First-principles data

crystal & symmetry & functional & volume of the unit cell [Å³] & number of formula units Z \\
\hline
NaCaHO & P4/nmm & r²SCAN+rVV10 & 217.1 & 4 \\
Ta2PdSi2 & Immm & PET-OMAD-S (machine-learned potential) & 149.0 & 2 \\